{"compound": "Mg8SeTe7", "space_group": "Fmm2", "system": "-0.75% biaxial strain in the (100) plane", "method": "DFT-PBEsol", "volume per atom [Å³ per atom]": 32.1}
{"compound": "orthorhombic Au1 Ba1 Si3 Y1", "space_group": "Fmmm, No. 69", "method": "DFT-r2SCAN", "volume per atom [Å³ per atom]": 22.9}
{"compound": "rhombohedral In1 La2 Ni16", "space_group": "R3m, No. 160", "method": "DFT-r2SCAN", "volume per atom [Å³ per atom]": 13.2}
{"compound": "Cs2OsO5", "space_group": "Fmm2", "system": "no spin", "method": "DFT-r2SCAN", "volume per atom [Å³ per atom]": 24.2}
{"compound": "rhombohedral Hg6 Mg1 Te7", "space_group": "R3m, No. 160", "system": "uniaxial strain ∥ [0001]: +1.6%", "method": "HISS", "volume per atom [Å³ per atom]": 34.7}
{"compound": "tetragonal Pb1 Te3", "space_group": "P4/mmm, No. 123", "method": "SG4", "volume per atom [Å³ per atom]": 31.9}
{"compound": "cubic Co6 In1 Y12", "space_group": "Im3̄, No. 204", "method": "DFT-r2SCAN", "volume per atom [Å³ per atom]": 24.3}
{"compound": "Sc2SiSe", "space_group": "Cmcm", "method": "DFT-r2SCAN", "volume per atom [Å³ per atom]": 19.2}